We ran DFT (r2SCAN) on Ag2O3 in Fdd2 and found that its C_V,m at 50 K is 17.5 J/(mol K), its C_V,m at 100 K is 42.0 J/(mol K), its C_V,m at 200 K is 77.5 J/(mol K), its C_V,m at 298 K is 97.0 J/(mol K), its C_V,m at 600 K is 116.5 J/(mol K) and its C_V,m at 1000 K is 121.5 J/(mol K).
When Ca3IrO6 in R-3 is calculated with DFT (r2SCAN), the phonon entropy S_ph(50 K) is 10 J/(mol K), the phonon entropy S_ph(100 K) is 41 J/(mol K), the phonon entropy S_ph(200 K) is 121 J/(mol K), the phonon entropy S_ph(298 K) is 192 J/(mol K), the phonon entropy S_ph(600 K) is 344 J/(mol K) and the phonon entropy S_ph(1000 K) is 466 J/(mol K).
When rhombohedral ErLiS2 in #166 is calculated with DFT (r2SCAN), the C_V,m at 50 K is 21.6 J/(mol K), the C_V,m at 100 K is 55.2 J/(mol K), the C_V,m at 200 K is 84.0 J/(mol K), the C_V,m at 298 K is 92.0 J/(mol K), the C_V,m at 600 K is 97.6 J/(mol K) and the C_V,m at 1000 K is 99.2 J/(mol K).
We ran DFT (r2SCAN) on trigonal O2SSc2 in #164 and found that its phonon entropy S_ph(50 K) is 2.5 J/(mol K), its phonon entropy S_ph(100 K) is 16.0 J/(mol K), its phonon entropy S_ph(200 K) is 56.0 J/(mol K), its phonon entropy S_ph(298 K) is 92.0 J/(mol K), its phonon entropy S_ph(600 K) is 169.0 J/(mol K) and its phonon entropy S_ph(1000 K) is 230.5 J/(mol K). In experiments on O2SSc2 (hexagonal, P63/mmc), the standard entropy is 90.8 J/(mol K) (298 K).
We ran DFT (r2SCAN) on trigonal AlCCrTi in #164 and found that its formation energy relative to the convex hull is 178 meV per atom, its E_coh per atom is 5.27 eV/atom, its N(E_F) is 0.40 per eV per atom, its γ_bare is 3.80 mJ/(mol K²) and its mass per unit volume is 4.61 g/cm3.
When RbFe(SO4)2 in P-3 is calculated with r²SCAN+U, the C_V,m at 50 K is 48 J/(mol K), the C_V,m at 100 K is 98 J/(mol K), the C_V,m at 200 K is 160 J/(mol K), the C_V,m at 298 K is 198 J/(mol K), the C_V,m at 600 K is 258 J/(mol K) and the C_V,m at 1000 K is 282 J/(mol K).
When tetragonal Al2MnPd5 in #139 is calculated with DFT (r2SCAN), the formation energy relative to the convex hull is 37 meV per atom, the E_coh per atom is 4.58 eV/atom, the N(E_F) is 0.33 per eV per atom, the γ_bare is 6.16 mJ/(mol K²) and the mass per unit volume is 9.16 g/cm3.
When a-Ta0.61Bi0.29Al0.1O2.11 is calculated with r²SCAN+rVV10 (remark: a learned potential made the glass), the vibrational entropy at 300 K is 2.63 k_B per atom and the phonon zero-point energy is 67.9 meV per atom.
We ran DFT (r2SCAN) on Ba2NiPdZn6 in Fm-3m and found that its formation energy relative to the convex hull is 57 meV per atom, its E_coh per atom is 2.45 eV/atom, its N(E_F) is 0.33 per eV per atom, its γ_bare is 7.7 mJ/(mol K²) and its mass per unit volume is 6.23 g/cm3.
We ran DFT (r2SCAN) on Zr5Cu3 in P4/mmm and found that its formation energy relative to the convex hull is 21 meV per atom, its E_coh per atom is 5.13 eV/atom, its N(E_F) is 0.60 per eV per atom, its γ_bare is 11.36 mJ/(mol K²) and its mass per unit volume is 7.13 g/cm3.
When trigonal BaO2Zn in #152 is calculated with first-order quasi-harmonic phonons in HSE06 (with r²SCAN's k-mesh correction), the coefficient of linear thermal expansion α_L at 300 K, averaged over directions (HSE06 hybrid functional) is 10.4 10⁻⁶/K, the average linear CTE (300–1000 K, HSE06) is 11.5 10⁻⁶/K, the HSE06 Grüneisen parameter γ at 300 K is 1.31, the HSE06 thermal pressure coefficient at 300 K is 2.79 MPa/K, the HSE06 bulk modulus (Reuss average) at 300 K is 87.3 GPa and the constant-pressure heat capacity C_p at 300 K (HSE06) is 87.6 J/(mol K).
We ran r²SCAN+rVV10 on hexagonal ordered W0.25Mo0.75Te0.5Se1.5 in #187 and found that its C_V,m at 50 K is 17.1 J/(mol K), its C_V,m at 100 K is 42.6 J/(mol K), its C_V,m at 200 K is 63.3 J/(mol K), its C_V,m at 298 K is 69.3 J/(mol K), its C_V,m at 600 K is 73.5 J/(mol K) and its C_V,m at 1000 K is 74.4 J/(mol K).
When monoclinic AuCuY2 in #11 is calculated with DFT (r2SCAN), the formation energy relative to the convex hull is 4 meV per atom, the E_coh per atom is 4.49 eV/atom, the N(E_F) is 0.74 per eV per atom, the γ_bare is 7.00 mJ/(mol K²), the mass per unit volume is 8.00 g/cm3 and the formation energy with SOC is -0.621 eV/atom.
When TiMoRe in Cmcm is calculated with DFT (r2SCAN), the formation energy relative to the convex hull is 0.0 meV per atom, the E_coh per atom is 6.32 eV/atom, the N(E_F) is 0.42 per eV per atom, the γ_bare is 3.00 mJ/(mol K²), the mass per unit volume is 11.97 g/cm3 and the formation energy with SOC is -0.351 eV/atom.
When YbU(PO4)2 in C2 is calculated with r²SCAN+U, the formation energy relative to the convex hull is 0.0 meV per atom, the N(E_F) is 0.88 per eV per atom, the γ_bare is 25.0 mJ/(mol K²) and the mass per unit volume is 6.60 g/cm3.
We ran PET-OMAD-S (machine-learned potential) on trigonal Bi4Mg5Sr in #164 and found that its lowest ω_opt(Γ) (< 0 if imaginary) is 34.43 cm⁻¹, its isotropically averaged linear thermal expansion coefficient (TEC) at 300 K is 22.35 10⁻⁶/K, its Grüneisen parameter at 300 K is 1.805, its C_P(T = 300 K) is 248.6 J/(mol K) and its S(298.15 K) is 433.4 J/(mol K).
We ran DFT (r2SCAN) on the AuSn4-based alloy with site fractions of 2/4 Fe on the Au sublattice and 2/16 Pb on the Sn sublattice and found that its relative formation volume ΔV_f/V_elements is -2.11 %, its formation energy relative to the pure elements is 0.0144 eV/atom and its formation energy relative to competing phases is 0.066 eV/atom.
When trigonal Rh2Zn7 in #162 is calculated with PBEsol+DMFT, the electronic specific-heat coefficient γ is 18.063 mJ/(mol K²).
When cubic GeIn4S4 in #205 is calculated with DFT (r2SCAN), the C_V,m at 50 K is 72.0 J/(mol K), the C_V,m at 100 K is 134.1 J/(mol K), the C_V,m at 200 K is 190.8 J/(mol K), the C_V,m at 298 K is 207.9 J/(mol K), the C_V,m at 600 K is 220.5 J/(mol K) and the C_V,m at 1000 K is 223.2 J/(mol K).
When NiPtS2 in P41 is calculated with PET-MAD, harmonic, at constant volume, on a structure that the potential relaxed and DFT didn't, the harmonic vibrational heat capacity at T = 298 K using a machine-learning force field (MLFF) is 85.6 J/(mol K).
When NiCo6Ag in P4/mmm is calculated with PBEsol+DMFT, the electronic specific-heat coefficient γ is 187.20 mJ/(mol K²).
We ran DFT (r2SCAN) on orthorhombic Au3Ba2Zn5 in #72 and found that its formation energy relative to the convex hull is 31 meV per atom, its E_coh per atom is 2.63 eV/atom, its N(E_F) is 0.49 per eV per atom, its γ_bare is 11.5 mJ/(mol K²), its mass per unit volume is 8.83 g/cm3 and its formation energy with SOC is -0.471 eV/atom.
When tetragonal IrNb2Si2 in #127 is calculated with DFT (r2SCAN), the formation energy relative to the convex hull is 96 meV per atom, the E_coh per atom is 6.59 eV/atom, the N(E_F) is 0.89 per eV per atom, the γ_bare is 10.45 mJ/(mol K²), the mass per unit volume is 9.55 g/cm3 and the formation energy with SOC is -0.720 eV/atom.
When rhombohedral C5TaTi3W in #160 (same cell size and shape as ZrWTi3C5) is calculated with PBEsol+DMFT, the electronic specific-heat coefficient γ is 8.33 mJ/(mol K²).